Formula; Symmetry; System; experiment; Functional; Remark; Formation enthalpy [eV/atom]
barium manganese fluoride; #36; -; -; r2SCAN+U; -; -3.58
CdRu3W3; #164; -; -; r²SCAN; -; 0.16
low-temperature chromium triiodide; -; -; formation enthalpy -205 kJ/mol (trigonal); r2SCAN+U+rVV10; -; -0.57
V3Ti2C4; #12; -; -; r2SCAN+D3(BJ); -; -0.81
GaHSe; #131; -; -; r²SCAN; -; -0.19
Nb2Zr3MoN6; #187; -; -; r2SCAN+SOC; -; -1.37
Sc4As2BiSb; #166; 1/1 SL; -; PET-OMat-S (machine-learned potential); -; -1.06
Al2CuNi; #8; -; -; r²SCAN; -; -0.41
CuSrAs2O7; #14; -; -; r2SCAN+U; -; -1.82
Al4Au2Pd; #166; -; -; vdW-DF-C09; -; -0.41
Cu2SrSe2; #15; -; -; r²SCAN; doubtful: it includes the strain energy of another functional's geometry; -0.95
BiLaO2S; #107; -; -; r²SCAN; -; -2.24
ZnMg3La4; #123; -; -; r²SCAN; -; -0.17
SiSTe; #10; -; -; LDA; -; -0.34
Sc2OCl3; #12; -; -; r2SCAN+rVV10; -; -2.80
VBe15S16; #160; -; -; r²SCAN; -; -1.17
Ag3(AsF6)Br2; C2/m; -; -; r²SCAN; -; -1.54
CrRu5Ir6; Cmmm; -; -; r²SCAN; -; -0.07
ZnGa1.75Al0.25O4; #227; disordered solid solution; -; r²SCAN; -; -2.12
Zn6Sr5As8; #12; -; -; r²SCAN; -; -0.92
Ba2SiTe5; #62; -; -; r2SCAN+rVV10; -; -1.14
SnCd2SiAs4; #121; -; -; r2SCAN+rVV10; -; -0.14
W3SiGe5; #5; -; -; SevenNet-0 (machine-learned potential); -; -0.06
AlNaMg2Te4; #121; -; -; r²SCAN; -; -0.93
Lu4SiSe3; #139; -; -; PET-OMat-S (machine-learned potential); -; -1.47
calcium metatantalate; #123; -; -; RPA@r2SCAN; -; -3.16
Al7As3Bi4; #160; -; -; HSE; doubtful: it includes the strain energy of another functional's geometry; -0.22
In2Ga2P3As; #9; -; -; HSE; -; -0.38
Sc2Ba3S6; #139; -; -; vdW-DF2; -; -2.45
NbTiGe2As2; #99; -; -; r²SCAN; -; -0.56
ZnIrLaY; #216; -; -; HSE; -; -0.57
Mo4Y2O15; #14; -; -; PBE0; -; -2.46